Calculated properties

MgPo (space group P63mc, #186) by r²SCAN, harmonic -> ratio of the upper to the lower edge of the first phononic band gap (r2SCAN, 1 if gapless) 2.34, DFT-r2SCAN zero point energy 25.6 meV per atom, vibrational entropy S_vib at 298 K (r2SCAN) 86.0 J/(mol K)